[HSE] Cs2ThI4Br2 (space group C2/m, No. 12): computed band gap = 4.09 eV
[HSE] Yb2TeO6 (space group P321, No. 150): computed band gap = 4.60 eV
[HSE] Sr(IO3)2 (space group P-1, No. 2): computed band gap = 5.00 eV
[HSE] Bi2NiRhO8 (space group P2/m, No. 10): computed band gap = 0.98 eV
[MS-PBEl] Ga2AlN2As (space group P3m1, No. 156) (remark: doubtful: the cell isn't fully relaxed): computed band gap = 0.00 eV
[SCAN] HgTi2C (space group R-3m, No. 166): computed band gap = 0.00 eV
[HSEsol] LiCuGa2Se2S2 (space group C2, No. 5): computed band gap = 2.59 eV
[optB86b-vdW] ZnGa4P4S (space group R3m, No. 160): computed band gap = 1.50 eV